DFT results

DFT (r2SCAN) predicts that Ni2OsIr3 [P4/mmm] has a ρ of 18.80 g/cm³, a cohesive energy per atom of 6.42 eV atom⁻¹ and a density of states at the Fermi level of 1.09 per eV per atom. DFT (r2SCAN) predicts that Ba3InO4Cl [P-43m] has a ρ of 5.12 g/cm³, an E_compound − E_competing phases of 213 meV per atom and a cohesive energy per atom of 4.77 eV atom⁻¹. DFT (r2SCAN) predicts that KLuZrSe4 [P2/m] has a ρ of 4.81 g/cm³, an E_compound − E_competing phases of -9 meV per atom and a cohesive energy per atom of 4.82 eV atom⁻¹. DFT (r2SCAN) predicts that UScSi [P4/nmm] has a ρ of 8.76 g/cm³, a cohesive energy per atom of 5.27 eV atom⁻¹ and a density of states at the Fermi level of 0.614 per eV per atom. DFT (r2SCAN) gives hydrogen silsesquioxane [Fdd2] a ρ of 1.74 g/cm³, an E_compound − E_competing phases of 36 meV per atom and a cohesive energy per atom of 5.13 eV atom⁻¹. When H2Si2O3 (R-3) is measured, the density is 1.88 g/cm³ (293 K). r²SCAN+rVV10 gives LiBe2O2 [R-3m] a ρ of 2.35 g/cm³, a cohesive energy per atom of 5.16 eV atom⁻¹ and a density of states at the Fermi level of 0.093 per eV per atom. DFT (r2SCAN) gives Tl2PbSb [P4/nmm] a ρ of 9.84 g/cm³ and a density of states at the Fermi level of 0.468 per eV per atom. DFT (PBEsol) gives ZrSc3N4 [Pm-3m] a ρ of 5.178 g/cm³, a mean nearest-neighbour distance of 2.245 Å, an a-axis length of 4.489 Å, a mean separation ⟨d⟩ between zirconium and its 6 closest neighbors of 2.245 Å and a mean separation ⟨d⟩ between scandium and its 6 closest neighbors of 2.245 Å. r²SCAN+U gives MnFeO2 [I41/a] a ρ of 5.59 g/cm³ and an E_compound − E_competing phases of 24 meV per atom. r²SCAN+rVV10 predicts that Ga(OH)3 [R3c] has a ρ of 3.92 g/cm³ and a cohesive energy per atom of 4.11 eV atom⁻¹. When Ga(OH)3 (söhngeite) is measured, the density is 3.84 g/cm³. DFT (r2SCAN) predicts that AcNiSn [Pnma] has a ρ of 9.21 g/cm³, an E_compound − E_competing phases of 65 meV per atom, a cohesive energy per atom of 4.34 eV atom⁻¹ and a density of states at the Fermi level of 0.76 per eV per atom. DFT (r2SCAN) gives CeThOs4B4 [F222] a ρ of 12.96 g/cm³, an E_compound − E_competing phases of -4 meV per atom, a cohesive energy per atom of 7.28 eV atom⁻¹ and a density of states at the Fermi level of 0.55 per eV per atom. r²SCAN+D4 predicts that Sb3AsO2S4 [P1] has a ρ of 4.72 g/cm³ and an E_compound − E_competing phases of 36 meV per atom. DFT (PBE) gives Ba6Nb2O11 [P1] a ρ of 5.61 g/cm³, an E_compound − E_competing phases of 39 meV per atom and a cohesive energy per atom of 5.91 eV atom⁻¹. As measured, Ba6Nb2O11 (phase not stated) has a density of 5.98 g/cm³ (given as specific gravity). r²SCAN+rVV10 predicts that lithium potassium tungstate [P6_3] has a ρ of 4.12 g/cm³, an E_compound − E_competing phases of 28 meV per atom and a cohesive energy per atom of 5.58 eV atom⁻¹. DFT (r2SCAN) predicts that rhenium trioxide [P6/mmm] has a ρ of 6.74 g/cm³, an E_compound − E_competing phases of 71 meV per atom, a cohesive energy per atom of 5.71 eV atom⁻¹ and a density of states at the Fermi level of 0.45 per eV per atom. Measurements on ReO3 (Pm-3m) find a density of 7.43 g/cm³.